formula; symmetry; functional; quadrupole resonance frequency of ⁷⁵As [MHz]
As4S4; C2/c; r2SCAN+D4; 90.8